Q: What does r2SCAN meta-GGA give for PaAu$_2$Cd [No. 225]?
A: The volume of the conventional unit cell is 339.4 Å³ and the number of atoms in the cell is 16.

Task: estimate the SevenNet-l3i5 (machine-learned potential) result for ZrSiO4 [R-3m].
Answer: unit-cell volume (hexagonal axes, Z = 3) 172.0 Å³